{"compound": "Hg3Cd8OsSe12", "space_group": "P1", "system": "no spin", "method": "r²SCAN+rVV10", "V/N [Å³ per atom]": 27.9}